| compound | space group | case | theory | remark | result | experiment |
|---|---|---|---|---|---|---|
| Nb2Ni3Si | R-3m | - | DFT (r2SCAN) | - | net magnetic moment μ 0.47 μB/atom | - |
| Cu2IrAg | P4/mmm | - | HSE03 | - | computed band gap E_g 0.00 eV | - |
| Ru2PtAg | R3m | (11-20) face, 8.1 Å film | BEEF-vdW | doubtful: it includes the strain energy of another functional's geometry | E_surf 1.98 J/m^2 | - |
| ThPa3O8 | R-3m | - | DFT (r2SCAN) | - | net magnetic moment μ 0.25 μB/atom | - |
| CrWO4 | Cmmm | - | r2SCAN+U | without LO-TO splitting | top zone-centre optical mode 822 cm⁻¹ | - |
| C10H16CoO10 | P-1 | - | r2SCAN+U+rVV10 | - | shear modulus μ 10.8 GPa; elastic modulus 28.3 GPa; Poisson coefficient 0.31; density 1.89 g cm⁻³; bulk modulus B 18.0 GPa; universal elastic anisotropy index 5.9 | - |
| GdNiAl4Ge2 | R-3m | - | DFT (r2SCAN) | - | Gd 5d PDOS per atom integrated over occupied states 2.0; occupied Gd 5d band centre relative to E_F -2.78 eV; Gd 4f PDOS per atom integrated over occupied states 7.1; occupied Gd 4f band centre relative to E_F -5.50 eV; Ni 3d PDOS per atom integrated over occupied states 8.9; occupied Ni 3d band centre relative to E_F -2.46 eV | - |
| CuSc0.367Al0.633O2 | P63/mmc | substitutionally disordered alloy | hybrid DFT (HSE06) | - | conduction band edge near k = (0.47, 0, 0) relative to the VBM 3.65 eV | - |
| CuAgCd2Ga2Se6 | P1 | - | DFT-LDA | doubtful: it includes the strain energy of another functional's geometry | ΔE_mix vs. Cm AgCdGaSe3 and Cm CuCdGaSe3 3.389 meV/atom | - |
| Au2HfTe3 | C2/m | hole transport | r2SCAN + SOC | The undoped crystal's own electrons and holes change the coefficient by 10 μV/K or more up to 10¹⁹ per cm³ at 600 K and up to 10²⁰ at 900 K, and the second set's often at heavier doping and lower temperature too. Those values, of which some even have their sign reversed, hang on the gap, and on giving electrons and holes the same relaxation time. r2SCAN usually makes a gap too narrow. HSE06 gives these bands a gap of 0.71 eV | maximum S²σ/τ at room temperature 9.7 ×10¹⁰ W/(m K² s); maximum S²σ/τ at 600 K 23 ×10¹⁰ W/(m K² s); maximum S²σ/τ at 900 K 34 ×10¹⁰ W/(m K² s) | - |
| ordered Mg2.5Zn0.5Cu2 | P4/mmm | - | DFT (r2SCAN) | - | lightness (L*) 94; CIELAB a* -1; CIE 1976 b* coordinate 1; colour coordinate C* (CIELAB) 2 | - |
| Cs2ZnAt4 | P21/m | At vacancy, site 4f at 0.45 0.51 0.71 | r2SCAN+rVV10 with HSE06 band edges | - | zero-phonon line energy E_ZPL for capture of a hole by the defect with charge 0 2.16 eV; Franck-Condon shift d_FC for capture of a hole by a center of charge 0 1.37 eV; average vibrational quantum for hole capture by a center of charge 0 11 meV; Huang–Rhys factor (lower bound) for hole capture in the 0 charge state 122.4; classical barrier for nonradiative hole capture in charge state 0 0.12 eV; luminescence band maximum for radiative capture of a hole by the defect with charge 0 0.79 eV | - |
| SrNb2O6 | P21/c | Sr vacancy, in the growth that favours it most | r2SCAN with HSE06 band edges | - | defect formation energy ΔH_D,q (q = +4, E_F = E_V) -0.57 eV; defect formation energy ΔH_D,q (q = +3, E_F = E_V) -0.26 eV; defect formation energy ΔH_D,q (q = +2, E_F = E_V) 0.80 eV; defect formation energy ΔH_D,q (q = +1, E_F = E_V) 2.04 eV; defect formation energy ΔH_D,q (q = -2, E_F = E_V) 6.48 eV | - |
| HfS2 | P63/mmc | S vacancy (V_{S}) | r2SCAN+rVV10 with HSE06 band edges | further charges may be stable | no. of unpaired e⁻ (charge +2) 0.00; no. of unpaired e⁻ (charge +1) 1 | - |
| V2C | Pbcn | - | DFT (r2SCAN) | - | shear modulus μ 125 GPa; elastic modulus 322 GPa; Poisson coefficient 0.29; density 5.84 g cm⁻³; bulk modulus B 260 GPa; universal elastic anisotropy index 0.17 | V2C (phase not stated): density 5.665 g/cm³ (X-ray) |
| TlLi2BiCl6 | R-3 | at 1 GPa | hybrid DFT (HSE06) | - | computed band gap E_g 4.13 eV | - |